Computed values

Task: estimate the r²SCAN+U result for Cs2AcNp2O7 (space group P21).
Answer: average volume per atom 19.3 Å³ per atom

Q: What does DFT-PBEsol give for VNi<sub>5</sub> (space group Cmmm)?
A: The average volume per atom is 10.6 Å³ per atom.